Calculated properties

1. AgS$_4$UY (Imma, No. 74): r2SCAN+rVV10 plasma frequency 0.33 eV, Fermi velocity v$_F$ (rms) 1.19 ×10⁵ m/s, product of electrical resistivity ρ and carrier mean free path λ 611 ×10⁻¹⁶ Ω m², minimum plasma frequency 0.32 eV, max. plasma freq. 0.34 eV, ρλ product along the best axis 546 ×10⁻¹⁶ Ω m²
2. Mg6Pd5As (Immm): r2SCAN plasma frequency 4.53 eV, Fermi velocity v$_F$ (rms) 6.53 ×10⁵ m/s, product of electrical resistivity ρ and carrier mean free path λ 16.5 ×10⁻¹⁶ Ω m², minimum plasma frequency 4.22 eV, max. plasma freq. 4.96 eV, ρλ product along the best axis 14.3 ×10⁻¹⁶ Ω m²
3. Nb$_6$RuZn (Pm-3, No. 200): r2SCAN plasma frequency 3.77 eV, Fermi velocity v$_F$ (rms) 4.26 ×10⁵ m/s, product of electrical resistivity ρ and carrier mean free path λ 15.6 ×10⁻¹⁶ Ω m²
4. HfNbAu6 (C2/m): r2SCAN plasma frequency 4.06 eV, Fermi velocity v$_F$ (rms) 4.60 ×10⁵ m/s, product of electrical resistivity ρ and carrier mean free path λ 14.8 ×10⁻¹⁶ Ω m², minimum plasma frequency 3.90 eV, max. plasma freq. 4.23 eV, ρλ product along the best axis 13.8 ×10⁻¹⁶ Ω m²
5. VRhGe (Pnma): r2SCAN plasma frequency 2.07 eV, Fermi velocity v$_F$ (rms) 1.73 ×10⁵ m/s, product of electrical resistivity ρ and carrier mean free path λ 21.2 ×10⁻¹⁶ Ω m², minimum plasma frequency 1.41 eV, max. plasma freq. 2.50 eV, ρλ product along the best axis 15.3 ×10⁻¹⁶ Ω m²
6. Ir$_2$Mg$_2$P (P4/mbm, No. 127): r2SCAN plasma frequency 4.39 eV, Fermi velocity v$_F$ (rms) 5.00 ×10⁵ m/s, product of electrical resistivity ρ and carrier mean free path λ 14.6 ×10⁻¹⁶ Ω m², minimum plasma frequency 3.82 eV, max. plasma freq. 5.37 eV, ρλ product along the best axis 11.2 ×10⁻¹⁶ Ω m²
7. Ga$_{11}$Y$_3$ (Immm, No. 71): r2SCAN plasma frequency 4.57 eV, Fermi velocity v$_F$ (rms) 8.29 ×10⁵ m/s, product of electrical resistivity ρ and carrier mean free path λ 20.7 ×10⁻¹⁶ Ω m², minimum plasma frequency 4.36 eV, max. plasma freq. 4.70 eV, ρλ product along the best axis 19.9 ×10⁻¹⁶ Ω m²
8. EuPdPt (Imma, No. 74): r2SCAN plasma frequency 3.26 eV, Fermi velocity v$_F$ (rms) 3.14 ×10⁵ m/s, product of electrical resistivity ρ and carrier mean free path λ 16.4 ×10⁻¹⁶ Ω m², minimum plasma frequency 2.82 eV, max. plasma freq. 3.72 eV, ρλ product along the best axis 13.3 ×10⁻¹⁶ Ω m²
9. Au$_2$Zn$_3$Zr (P6/mmm, No. 191): r2SCAN plasma frequency 4.45 eV, Fermi velocity v$_F$ (rms) 6.21 ×10⁵ m/s, product of electrical resistivity ρ and carrier mean free path λ 17.0 ×10⁻¹⁶ Ω m², minimum plasma frequency 3.60 eV, max. plasma freq. 5.79 eV, ρλ product along the best axis 11.9 ×10⁻¹⁶ Ω m²
10. Ir$_7$Mg (Fm-3m, No. 225): r2SCAN plasma frequency 7.27 eV, Fermi velocity v$_F$ (rms) 6.20 ×10⁵ m/s, product of electrical resistivity ρ and carrier mean free path λ 6.28 ×10⁻¹⁶ Ω m²
11. TiMnAs (P-62m): r2SCAN plasma frequency 2.39 eV, Fermi velocity v$_F$ (rms) 2.54 ×10⁵ m/s, product of electrical resistivity ρ and carrier mean free path λ 23.3 ×10⁻¹⁶ Ω m², minimum plasma frequency 2.36 eV, max. plasma freq. 2.44 eV, ρλ product along the best axis 21.7 ×10⁻¹⁶ Ω m²
12. Sc2MgCu (P4/mmm): r2SCAN plasma frequency 3.87 eV, Fermi velocity v$_F$ (rms) 4.41 ×10⁵ m/s, product of electrical resistivity ρ and carrier mean free path λ 15.0 ×10⁻¹⁶ Ω m², minimum plasma frequency 3.84 eV, max. plasma freq. 3.93 eV, ρλ product along the best axis 14.3 ×10⁻¹⁶ Ω m²
13. Ge$_4$LaNi$_6$ (P-6m2, No. 187): r2SCAN plasma frequency 3.21 eV, Fermi velocity v$_F$ (rms) 3.10 ×10⁵ m/s, product of electrical resistivity ρ and carrier mean free path λ 16.3 ×10⁻¹⁶ Ω m², minimum plasma frequency 2.86 eV, max. plasma freq. 3.81 eV, ρλ product along the best axis 11.0 ×10⁻¹⁶ Ω m²
14. La$_2$P$_3$Y (P-3m1, No. 164): r2SCAN+rVV10 plasma frequency 0.72 eV, Fermi velocity v$_F$ (rms) 3.47 ×10⁵ m/s, product of electrical resistivity ρ and carrier mean free path λ 356 ×10⁻¹⁶ Ω m²
15. Al$_3$Ba$_2$In$_4$Zn (P-4m2, No. 115): r2SCAN plasma frequency 3.83 eV, Fermi velocity v$_F$ (rms) 7.08 ×10⁵ m/s, product of electrical resistivity ρ and carrier mean free path λ 26.1 ×10⁻¹⁶ Ω m², minimum plasma frequency 2.32 eV, max. plasma freq. 4.39 eV, ρλ product along the best axis 21.0 ×10⁻¹⁶ Ω m²
16. FeRh2Ir (Cm): r2SCAN plasma frequency 4.45 eV, Fermi velocity v$_F$ (rms) 3.52 ×10⁵ m/s, product of electrical resistivity ρ and carrier mean free path λ 10.2 ×10⁻¹⁶ Ω m², minimum plasma frequency 2.51 eV, max. plasma freq. 6.21 eV, ρλ product along the best axis 5.87 ×10⁻¹⁶ Ω m²
17. SbSc$_2$Se (Pnma, No. 62): r2SCAN plasma frequency 2.06 eV, Fermi velocity v$_F$ (rms) 2.96 ×10⁵ m/s, product of electrical resistivity ρ and carrier mean free path λ 35.8 ×10⁻¹⁶ Ω m², minimum plasma frequency 1.51 eV, max. plasma freq. 2.36 eV, ρλ product along the best axis 26.4 ×10⁻¹⁶ Ω m²
18. ZrCu2Zn3 (P6/mmm): r2SCAN plasma frequency 4.54 eV, Fermi velocity v$_F$ (rms) 6.18 ×10⁵ m/s, product of electrical resistivity ρ and carrier mean free path λ 15.4 ×10⁻¹⁶ Ω m², minimum plasma frequency 3.98 eV, max. plasma freq. 5.48 eV, ρλ product along the best axis 11.1 ×10⁻¹⁶ Ω m²
19. Mg2Co3P (P63/mmc): r2SCAN plasma frequency 2.51 eV, Fermi velocity v$_F$ (rms) 2.81 ×10⁵ m/s, product of electrical resistivity ρ and carrier mean free path λ 23.4 ×10⁻¹⁶ Ω m², minimum plasma frequency 2.35 eV, max. plasma freq. 2.80 eV, ρλ product along the best axis 18.6 ×10⁻¹⁶ Ω m²
20. Hf$_2$NbTe (P4/mmm, No. 123): r2SCAN plasma frequency 4.18 eV, Fermi velocity v$_F$ (rms) 4.66 ×10⁵ m/s, product of electrical resistivity ρ and carrier mean free path λ 14.5 ×10⁻¹⁶ Ω m², minimum plasma frequency 3.27 eV, max. plasma freq. 5.58 eV, ρλ product along the best axis 9.15 ×10⁻¹⁶ Ω m²
21. LuNi$_2$ Laves phase (Fd-3m, No. 227): r2SCAN plasma frequency 3.33 eV, Fermi velocity v$_F$ (rms) 3.26 ×10⁵ m/s, product of electrical resistivity ρ and carrier mean free path λ 15.5 ×10⁻¹⁶ Ω m²
22. Al$_4$Ir$_5$Mn (P4/mmm, No. 123): r2SCAN plasma frequency 3.76 eV, Fermi velocity v$_F$ (rms) 7.37 ×10⁵ m/s, product of electrical resistivity ρ and carrier mean free path λ 27.2 ×10⁻¹⁶ Ω m², minimum plasma frequency 1.22 eV, max. plasma freq. 4.52 eV, ρλ product along the best axis 19.0 ×10⁻¹⁶ Ω m²
23. Sr2Zn5Al (Cmcm): r2SCAN plasma frequency 3.57 eV, Fermi velocity v$_F$ (rms) 4.39 ×10⁵ m/s, product of electrical resistivity ρ and carrier mean free path λ 18.3 ×10⁻¹⁶ Ω m², minimum plasma frequency 2.80 eV, max. plasma freq. 4.13 eV, ρλ product along the best axis 14.0 ×10⁻¹⁶ Ω m²
24. AlGaNi$_4$Zr$_2$ (P-3m1, No. 164): r2SCAN plasma frequency 4.44 eV, Fermi velocity v$_F$ (rms) 3.98 ×10⁵ m/s, product of electrical resistivity ρ and carrier mean free path λ 10.7 ×10⁻¹⁶ Ω m², minimum plasma frequency 3.74 eV, max. plasma freq. 4.76 eV, ρλ product along the best axis 9.47 ×10⁻¹⁶ Ω m²
25. Ce$_2$N$_6$NbW (P2$_1$/c, No. 14): r2SCAN plasma frequency 2.22 eV, Fermi velocity v$_F$ (rms) 2.36 ×10⁵ m/s, product of electrical resistivity ρ and carrier mean free path λ 24.8 ×10⁻¹⁶ Ω m², minimum plasma frequency 2.08 eV, max. plasma freq. 2.29 eV, ρλ product along the best axis 23.4 ×10⁻¹⁶ Ω m²
26. AgMgSrZn (R3m, No. 160): r2SCAN plasma frequency 5.54 eV, Fermi velocity v$_F$ (rms) 7.65 ×10⁵ m/s, product of electrical resistivity ρ and carrier mean free path λ 13.5 ×10⁻¹⁶ Ω m², minimum plasma frequency 4.34 eV, max. plasma freq. 6.05 eV, ρλ product along the best axis 11.9 ×10⁻¹⁶ Ω m²
27. CuSr$_3$Zn$_2$ (Pnma, No. 62): r2SCAN plasma frequency 2.21 eV, Fermi velocity v$_F$ (rms) 3.26 ×10⁵ m/s, minimum plasma frequency 1.70 eV, max. plasma freq. 2.93 eV
28. Y2ScGa6 (P6/mmm): r2SCAN plasma frequency 4.62 eV, Fermi velocity v$_F$ (rms) 6.56 ×10⁵ m/s, product of electrical resistivity ρ and carrier mean free path λ 15.7 ×10⁻¹⁶ Ω m², minimum plasma frequency 4.06 eV, max. plasma freq. 4.87 eV, ρλ product along the best axis 14.6 ×10⁻¹⁶ Ω m²
29. Co$_5$Mn (Cmmm, No. 65): r2SCAN plasma frequency 6.03 eV, Fermi velocity v$_F$ (rms) 4.84 ×10⁵ m/s, product of electrical resistivity ρ and carrier mean free path λ 8.29 ×10⁻¹⁶ Ω m², minimum plasma frequency 5.52 eV, max. plasma freq. 6.34 eV, ρλ product along the best axis 7.05 ×10⁻¹⁶ Ω m²
30. Rh5SnB2 (Immm): r2SCAN plasma frequency 3.79 eV, Fermi velocity v$_F$ (rms) 3.67 ×10⁵ m/s, product of electrical resistivity ρ and carrier mean free path λ 13.3 ×10⁻¹⁶ Ω m², minimum plasma frequency 3.61 eV, max. plasma freq. 3.98 eV, ρλ product along the best axis 12.6 ×10⁻¹⁶ Ω m²
31. Mg$_{10}$SrZn$_2$ (Fmmm, No. 69): r2SCAN plasma frequency 4.70 eV, Fermi velocity v$_F$ (rms) 7.07 ×10⁵ m/s, product of electrical resistivity ρ and carrier mean free path λ 17.0 ×10⁻¹⁶ Ω m², minimum plasma frequency 4.23 eV, max. plasma freq. 5.42 eV, ρλ product along the best axis 14.3 ×10⁻¹⁶ Ω m²
32. Ge$_4$Ir$_3$PtSr$_2$ (P-4m2, No. 115): r2SCAN plasma frequency 3.60 eV, Fermi velocity v$_F$ (rms) 3.85 ×10⁵ m/s, product of electrical resistivity ρ and carrier mean free path λ 17.2 ×10⁻¹⁶ Ω m², minimum plasma frequency 2.01 eV, max. plasma freq. 4.18 eV, ρλ product along the best axis 13.3 ×10⁻¹⁶ Ω m²